Calculated properties

1. tetragonal RhNi₆Ag (P4/mmm, #123): optPBE-vdW (remark: another spin order may be lower) net moment per formula unit 4.20 μB
2. Ca₃Cr₂Si₃O₁₂ garnet: B3LYP (remark: in its own antiferromagnetic order) net moment per formula unit 0.00 μB
3. tetragonal ReNF₄ (I4, #79): r2SCAN+rVV10 net moment per formula unit 0.00 μB
4. NaFe2IO6 (R3): HSE06 net moment per formula unit 0.00 μB